Computed values

| Crystal | Space group | Functional | Result |
|---|---|---|---|
| monoclinic CrCuSe4Tl2 | C2/c | r2SCAN+rVV10 | net magnetization 0.057 T; spin polarization at the Fermi level 100 % |
| orthorhombic BFeNi | Pnma | DFT-r2SCAN | net magnetization 1.20 T; spin polarization at the Fermi level -45 % |
| tetragonal Ga2La5Si | I4/mcm | DFT-r2SCAN | net magnetization 0.020 T; spin polarization at the Fermi level -11 % |
| tetragonal Ca5FSn3 | I4/mcm | DFT-r2SCAN | net magnetization 0.030 T; spin polarization at the Fermi level -23 % |
| BaAg2F6 | P-31m | DFT-r2SCAN | net magnetization 0.15 T; spin polarization at the Fermi level -100 % |
| tetragonal Fe3ScTi2 | P4/mmm | DFT-r2SCAN | net magnetization 0.37 T; spin polarization at the Fermi level -50 % |
| spinel AgCr4InS8 | - | DFT-r2SCAN | net magnetization 0.52 T |
| monoclinic Cr4CuO12 | C2 | r2SCAN+U | net magnetization 0.050 T; spin polarization at the Fermi level 100 % |
| tetragonal CuTi2Zn5 | I4/mmm | DFT-r2SCAN | net magnetization 0.20 T; spin polarization at the Fermi level 3 % |
| tetragonal B2NiRh5Sc2 | P4/mbm | DFT-r2SCAN | net magnetization 0.15 T; spin polarization at the Fermi level -8 % |
| Ni12GaSn3 | P4/mmm | DFT-r2SCAN | net magnetization 0.084 T; spin polarization at the Fermi level -54 % |
| monoclinic F5MnV | C2/c | r2SCAN+U | net magnetization 0.88 T |
| K3MnCr2S6 | C2/m | DFT-r2SCAN | net magnetization 0.47 T |
| trigonal CaO6RhTe | P312 | DFT-r2SCAN | net magnetization 0.10 T |
| Mn2Pt5Cu | I4/mmm | DFT-r2SCAN | net magnetization 0.87 T; spin polarization at the Fermi level 14 % |
| CsRb2V3F12 | P-1 | r2SCAN+U | net magnetization 0.23 T |